crystal & space group & functional & unit-cell volume [Å³] & number of atoms in the cell \\
\hline
RbPH & P1 & DFT-PBEsol & 164.8 & 6 \\